First-principles data

According to r²SCAN, MoK₃O₄F (Pnma, orthorhombic) has an energy above hull of 0.0 meV/atom, a cohesive energy of 4.70 eV/atom and a density of 2.78 g/cm³.
Experiment gives SrGeOS2 (orthorhombic) a density of 3.51 g/cm³ (calculated from X-ray cell). According to r²SCAN, SrGeOS2 (P212121) has an energy above hull of 0.0 meV/atom, a cohesive energy of 4.61 eV/atom and a density of 3.44 g/cm³.
At the r²SCAN level, AgPdBF₆ (P1, triclinic) shows an energy above hull of 115 meV/atom, a cohesive energy of 4.08 eV/atom and a density of 4.50 g/cm³.
According to r2SCAN+rVV10, the sodium scandium gallium chloride NaScGa₂Cl₆ (P2₁/c, monoclinic) has an energy above hull of 85 meV/atom, a cohesive energy of 3.67 eV/atom and a density of 2.84 g/cm³.
According to r2SCAN+rVV10, CuCsSeBr₆ (C2, monoclinic) has an energy above hull of 135 meV/atom, a cohesive energy of 2.42 eV/atom and a density of 4.05 g/cm³.
According to r²SCAN, the strontium magnesium phosphide Sr₂Mg₂P₃ (C2/m, monoclinic) has an energy above hull of 32 meV/atom, a cohesive energy of 3.60 eV/atom and a density of 3.12 g/cm³.
At the r²SCAN level, PrAlH6 (R-3m) (remark: 4f levels left out) shows an energy above hull of 0.0 meV/atom and a density of 3.83 g/cm³.
According to r²SCAN, the francium radium americium oxide Fr₂RaAm₂O₇ (I4/mmm, tetragonal) has an energy above hull of 0.0 meV/atom, a density of 9.06 g/cm³ and a formation energy with spin-orbit coupling of -2.581 eV/atom.
According to r2SCAN+rVV10, K3U2VTe6 (C2/m) has an energy above hull of 11 meV/atom, a cohesive energy of 4.02 eV/atom, a density of 5.69 g/cm³ and a formation energy with spin-orbit coupling of -1.109 eV/atom.
According to r²SCAN, Sn₆SiO₈ (F4̄3m, cubic) has an energy above hull of 54 meV/atom, a cohesive energy of 4.80 eV/atom, a density of 5.19 g/cm³ and a formation energy with spin-orbit coupling of -1.662 eV/atom.
At the r2SCAN+U level, the scandium chromium vanadium oxide ScCrV₂O₆ (P1, triclinic) shows an energy above hull of 34 meV/atom and a density of 4.69 g/cm³.
According to r2SCAN+U+rVV10, Co₂RbSbCl₈ (R3̄, rhombohedral) has an energy above hull of 77 meV/atom, a density of 3.20 g/cm³ and a formation energy with spin-orbit coupling of -1.181 eV/atom.
According to r²SCAN, Nd₄Si₂O₇Se₃ (I4₁/amd, tetragonal) (remark: 4f levels left out) has an energy above hull of 0.0 meV/atom and a density of 6.13 g/cm³.
At the r²SCAN level, RbH₂Cl₃ (C2/c, monoclinic) shows an energy above hull of 2 meV/atom, a cohesive energy of 2.72 eV/atom and a density of 2.23 g/cm³.
At the r²SCAN level, sodium dithionate (Na₂S₂O₆) (P3̄1m, trigonal) shows an energy above hull of 61 meV/atom, a cohesive energy of 4.19 eV/atom and a density of 2.51 g/cm³.
According to r2SCAN+rVV10, C₂₆H₁₈N₆PtS₄ (P1̄, triclinic) has an energy above hull of 276 meV/atom, a cohesive energy of 5.19 eV/atom, a density of 1.96 g/cm³ and a formation energy with spin-orbit coupling of 0.081 eV/atom.
According to r²SCAN, the copper scandium tin selenide CuScSnSe₃ (P2₁/m, monoclinic) has an energy above hull of 51 meV/atom, a cohesive energy of 4.10 eV/atom, a density of 5.65 g/cm³ and a formation energy with spin-orbit coupling of -0.967 eV/atom.
At the r2SCAN+U level, the gallium chromium tungsten oxide GaCrWO₆ (P4₂nm, tetragonal) shows an energy above hull of 17 meV/atom and a density of 7.14 g/cm³.
According to r2SCAN+rVV10, the potassium lutetium sulfide KLu₅S₈ (C2/m, monoclinic) has an energy above hull of 27 meV/atom, a cohesive energy of 5.72 eV/atom and a density of 5.63 g/cm³.
According to r2SCAN+rVV10, C₁₅H₁₄Cl₂ (P1̄, triclinic) has an energy above hull of 257 meV/atom, a cohesive energy of 4.82 eV/atom and a density of 1.40 g/cm³.
According to r2SCAN+rVV10, C6H13ClN2 (Cmc21) has an energy above hull of 156 meV/atom, a cohesive energy of 4.17 eV/atom and a density of 1.41 g/cm³.
At the r2SCAN+U+rVV10 level, Li2HgMnBr6 (R3) shows an energy above hull of 36 meV/atom, a density of 4.99 g/cm³ and a formation energy with spin-orbit coupling of -1.193 eV/atom.
According to r2SCAN+rVV10, C₆H₁₃HgNO₂Se (P2₁, monoclinic) has an energy above hull of 165 meV/atom, a cohesive energy of 4.04 eV/atom, a density of 2.76 g/cm³ and a formation energy with spin-orbit coupling of -0.268 eV/atom.
At the r²SCAN level, Ti2Ni2GaSb (I-42d) shows an energy above hull of 0.0 meV/atom, a cohesive energy of 4.66 eV/atom, a density of 6.97 g/cm³ and a formation energy with spin-orbit coupling of -0.650 eV/atom.
According to r2SCAN+rVV10, C₂₂H₁₈N₄O₄ (P1̄, triclinic) has an energy above hull of 213 meV/atom, a cohesive energy of 5.21 eV/atom and a density of 1.57 g/cm³.
According to r2SCAN+rVV10, Ba2SrAs2 (P21/c) has an energy above hull of 38 meV/atom, a cohesive energy of 3.82 eV/atom and a density of 4.57 g/cm³.
At the r2SCAN+rVV10 level, Ag₂BaSiSe₂S₂ (Fmm2, orthorhombic) shows an energy above hull of 15 meV/atom, a cohesive energy of 4.11 eV/atom and a density of 5.19 g/cm³.
At the r²SCAN level, BaGeO₄H₂ (Cc, monoclinic) shows an energy above hull of 0.0 meV/atom, a cohesive energy of 4.71 eV/atom and a density of 4.39 g/cm³.
At the r2SCAN+U level, the sodium chromium hafnium fluoride NaCrHf₂F₁₁ (P1̄, triclinic) shows an energy above hull of 5 meV/atom, a density of 4.93 g/cm³ and a formation energy with spin-orbit coupling of -3.689 eV/atom.
At the r2SCAN+rVV10 level, Sn₃O₂F₂ (Pnma, orthorhombic) shows an energy above hull of 110 meV/atom, a cohesive energy of 4.33 eV/atom, a density of 5.06 g/cm³ and a formation energy with spin-orbit coupling of -1.764 eV/atom.
At the r2SCAN+rVV10 level, ZnInAsTe (R3m) shows an energy above hull of 10 meV/atom, a cohesive energy of 2.91 eV/atom, a density of 5.64 g/cm³ and a formation energy with spin-orbit coupling of -0.433 eV/atom.
When CuSO4·3H2O (Cc) is measured, the density is 2.663 g/cm³ (bonattite, measured specific gravity). According to r2SCAN+U, bonattite (CuSO₄·3H₂O) has an energy above hull of 0.0 meV/atom and a density of 2.69 g/cm³.